{"compound": "(NH4)(N3)", "space_group": "Pmna", "method": "r²SCAN+rVV10", "electron occupation of the 2p subshell per nitrogen atom": 3.5, "N 2p-band center vs. VBM (occupied states) [eV]": -5.24, "electron occupation of the 1s subshell per hydrogen atom": 0.5, "H 1s-band center vs. VBM (occupied states) [eV]": -8.10}
{"compound": "NaYCoWO6", "space_group": "P21", "method": "r²SCAN+U", "electron occupation of the 2p subshell per oxygen atom": 5.0, "O 2p-band center vs. VBM (occupied states) [eV]": -3.05}